Task: estimate the r²SCAN result for PbYCuS3 (Pnma, No. 62).
Answer: calculated band gap 1.9 eV

Q: What does HSE06 give for MgCrO4 (Cmcm)?
A: The calculated band gap is 3.8 eV.

Task: estimate the HSE06 result for Rb2AlH5 (P4/mmm, No. 123).
Answer: calculated band gap 3.2 eV

Task: estimate the HSE06+D3 result for C4O2Se4 (P21/c, No. 14) (+1.5% biaxial strain in the (010) plane, other dimensions held).
Answer: calculated band gap 3.5 eV